First-principles data

CaPt2Al3 in C2/m was studied in r2SCAN, where its L* (CIELAB colour) equals 86, its CIELAB a* equals -2, its yellowness (b*) equals 17 and its CIELAB chroma equals 17. Within r2SCAN, ScPdAs in No. 11 is found to have an E_f of -1.2 eV/atom. Am8Sb3O8 in No. 12 was studied in r2SCAN, where its E_f equals -2.6 eV/atom. Within r2SCAN, ScAgGa2 in No. 62 is found to have a g(EF) of 0.13 per eV per atom. Cs2In6Ge3Te14 in No. 164 was studied in r2SCAN+rVV10, where its average Bader volume of Cs equals 45.3 Å^3, its average Bader volume of In equals 23.6 Å^3, its average Bader volume of Ge equals 20.2 Å^3 and its average Bader volume of Te equals 46.3 Å^3. A missing O atom (v_O) in Zn2WO4 in No. 15 (Wyckoff position 8f (0.15, 0.29, 0.68)) was studied in r2SCAN with HSE06 band edges, where its number of singly occupied orbitals in the +2 charge state equals 0.00, its number of singly occupied orbitals in the +1 charge state equals 1, its number of singly occupied orbitals in the 0 charge state equals 0.00 and its number of singly occupied orbitals in the -1 charge state equals 1. ScGa(BO3)2 in R-3 was studied in HSE06, where its calculated min. direct gap equals 6.68 eV. Ag3VTe4 in No. 215 was studied in AM05, where its volume per atom equals 32 Å³/atom. Cu2Al in No. 63 was studied in r2SCAN, where its principal EFG component Vzz at the Al site equals -0.41 ×10²¹ V/m², its EFG asymmetry (Al) equals 0.94, its Al quadrupolar coupling constant CQ (absolute value) equals 1.46 MHz and its highest ν_NQR(Al) equals 0.389 MHz. iron oxyfluoride (FeOF) in No. 59 was studied in r2SCAN+U+rVV10, where its E_hull equals 63 meV atom⁻¹ and its crystal density equals 4.58 g/cm3. Experimentally, FeOF (rutile, P42/mnm) has a density of 4.58 g/cm³ (X-ray density, X-ray cell). V2Mo2Cr in No. 63 was studied in r2SCAN, where its bulk modulus K equals 187 GPa. BaAs in No. 189 was studied in r2SCAN+rVV10, where its average Bader volume of Ba equals 30.9 Å^3 and its average Bader volume of As equals 40.6 Å^3. Within r2SCAN+U, Zn2Fe7O12 in No. 141 is found to have a saturation magnetization of 1.33 T. Within r2SCAN, KGa(CO3)2 in R-3 is found to have an E_f of -1.8 eV/atom. Within r2SCAN+SOC, SrAuSb in No. 187 (-0.8% [11-20] uniaxial strain) is found to have an electronic DOS in a window of about ±0.2 eV centered on the Fermi energy of 0.134 states/eV per atom. Within r2SCAN, PtAgZn2 in No. 123 is found to have a ρλ along the worst axis of 13.8 ×10⁻¹⁶ Ω m². brownmillerite Sr2ScGaO5 was studied in r2SCAN, where its bulk modulus K equals 123 GPa. Within PBEsol, Ba2ZrPdO6 in No. 225 is found to have a refractive index difference ne − no of 0.000. An O interstitial (O_i) in Sr2ZrO4 in No. 55 (optimal growth conditions for forming the defect) was studied in r2SCAN with HSE06 band edges (remark: further charges may be stable), where its defect formation energy of the +1 charge state for EF at the valence band edge equals 0.39 eV, its defect formation energy of the 0 charge state for EF at the valence band edge equals 1.42 eV, its defect formation energy of the -1 charge state for EF at the valence band edge equals 3.68 eV and its defect formation energy of the -2 charge state for EF at the valence band edge equals 5.76 eV. Within r2SCAN, LaAu2Ge2 in No. 129 is found to have an occupation n_5d per La atom of 2.1, an occupied La 5d band centre relative to EF of -2.73 eV, an occupation n_4f per La atom of 0.2, an occupied La 4f band centre relative to EF of -1.90 eV, an occupation n_5d per Au atom of 9.5 and an occupied Au 5d band centre relative to EF of -5.38 eV. Within r2SCAN, V2GeN in P63/mmc is found to have a total magnetic moment per atom of 0.0 μ_B/atom. SrHf2F11 in No. 72 was studied in r2SCAN, where its total ms (with SOC) equals 1.00 μB per formula unit. Within r2SCAN, FeRh5Ga6 in No. 71 is found to have a Fe 3d partial density of states at the Fermi level per eV per Fe atom of 0.56, a Rh 4d partial density of states at the Fermi level per eV per Rh atom of 0.23, a Ga 4s partial density of states at the Fermi level per eV per Ga atom of 0.027 and a Ga 4p partial density of states at the Fermi level per eV per Ga atom of 0.097. Interstitial H in HfSiO4 in I41/amd was studied in HSE06, where its trap level Et − Ev (-/+) equals 4.74 eV and its trap depth Ec − Et (-/+) equals 2.50 eV.